Computed values

compound & space group & system & method & remark & result \\
\hline
LaRu & Pm$\bar{3}$m & - & rev-vdW-DF2 & doubtful & Fermi velocity averaged over the Fermi surface 5.881 10⁵ m/s \\
CsCl-type FeSi & - & -1% biaxial strain in the (110) plane & DFT-LDA & - & Fermi velocity averaged over the Fermi surface 1.784 10⁵ m/s; elastic strain energy 3.022 meV/atom; average in-plane normal stress (+ tensile, − compressive) -4.840 GPa \\
PtTe3 & P4/mmm & - & SCAN & doubtful & Fermi velocity averaged over the Fermi surface 10.42 10⁵ m/s \\
omega-Ti & - & +2.4% uniaxial strain along [1-100], other dimensions held & vdW-DF-cx & - & Fermi velocity averaged over the Fermi surface 2.037 10⁵ m/s \\
Ta$_2$MoGa & P4/mmm & - & SG4 & doubtful & Fermi velocity averaged over the Fermi surface 3.800 10⁵ m/s \\
fluorite-type NpH$_2$ & - & - & DFT (PBEsol) & not the ground state & Fermi velocity averaged over the Fermi surface 1.367 10⁵ m/s; spin polarisation of the electronic states near the Fermi level 74.79 %; largest local spin magnetic moment μ$_{spin}$ 2.903 μ_B \\
AuSbAs & P3m1 & - & optB86b-vdW & doubtful & Fermi velocity averaged over the Fermi surface 9.271 10⁵ m/s \\
MoSi2 & P4/mmm & on the lattice of MoAl2 & HSE06 hybrid DFT & doubtful & Fermi velocity averaged over the Fermi surface 7.154 10⁵ m/s \\
ZnRh$_2$In & Fm$\bar{3}$m & - & HISS & doubtful & Fermi velocity averaged over the Fermi surface 9.484 10⁵ m/s \\
Pd$_2$CuIn & P4/mmm & +1% biaxial strain in the (110) plane & r2SCAN meta-GGA & doubtful & Fermi velocity averaged over the Fermi surface 6.109 10⁵ m/s \\
PbSiC$_2$ & Pmm2 & at 2 GPa & rev-vdW-DF2 & doubtful & Fermi velocity averaged over the Fermi surface 7.290 10⁵ m/s \\
Sc2ZrZn & P4/mmm & - & r2SCAN meta-GGA & - & Fermi velocity averaged over the Fermi surface 2.499 10⁵ m/s; direction-averaged Drude plasma frequency 3.306 eV; Drude ħω_p (ab-plane component) 3.638 eV; unscreened plasma frequency along c 2.513 eV; product of resistivity and electron mean free path in the ab plane 11.38 10⁻¹⁶ Ω m²; product of resistivity and electron mean free path along the c direction 23.23 10⁻¹⁶ Ω m² \\
AlSb & P63/mmc & - & PBEsol+D3 & - & Fermi velocity averaged over the Fermi surface 8.459 10⁵ m/s; E − E$_{ZB}$ 107.5 meV/atom \\
MgAu$_2$Ga & P4/mmm & - & HSE06 hybrid DFT & doubtful & Fermi velocity averaged over the Fermi surface 12.85 10⁵ m/s \\
NiSn$_2$ & R$\bar{3}$m & on the lattice of AuSn2 & HSE06 hybrid DFT & doubtful & Fermi velocity averaged over the Fermi surface 9.560 10⁵ m/s \\